Calculated properties

A-type Pr2O3 [P-3m1]
functional: PBE0
formation energy: -3.4 eV/atom
experiment: formation enthalpy = -1833 kJ/mol (trigonal)

Ag2MgCr2O8 [Amm2]
functional: r2SCAN meta-GGA
shear modulus: 14.5 GPa
Young's modulus: 40.5 GPa
Poisson ratio: 0.40
density: 4.37 g/cm³
hydrostatic bulk modulus: 63.3 GPa
universal anisotropy index: 1.2

YCrPaO6 [P312]
functional: r2SCAN meta-GGA
magnetic moment: 0.0 μB/atom

Ti2AgN [Pmmn]
functional: r2SCAN meta-GGA
colour CIELAB (L*): 77
colour CIELAB (a*): 1
colour CIELAB (b*): 3
colour CIELAB (C*): 3

Ga2Al2As3Sb [R3m]
functional: HSE06 hybrid DFT
remark: doubtful: it includes the strain energy of another functional's geometry
formation energy: -0.5 eV/atom

KCeZnSe3 [Cmcm]
functional: r2SCAN+rVV10
electron density of states mass: 19 m_e
effective density of conduction states at 300 K: 2e+21 per cm³
distance to the next conduction band of its spin: 0.00 eV
hole density of states mass: 30 m_e
effective density of valence states at 300 K: 4.1e+21 per cm³
distance to the next valence band of its spin: 0.00 eV

La2ScPt4Si3 [P-4m2]
functional: r2SCAN meta-GGA
volume: 19 Å³/atom

Au3SnP7 [P21/m], substitutional silicon impurity at the phosphorus site, site 4f at 0.17 0.08 0.83, in the growth that favours it most
functional: r2SCAN with HSE06 band edges
formation energy with Fermi level at valence band top (charge 0): 0.49 eV
formation energy with Fermi level at valence band top (charge -1): 0.50 eV